DFT results

When CoCu [P63/mmc] is calculated with rSCAN (remark: another spin order may be lower), the magnetic moment is 1.78 μB per formula unit.
When MgAs4 [P41212] is calculated with r2SCAN+rVV10, the magnetic moment is 0.00 μB per formula unit.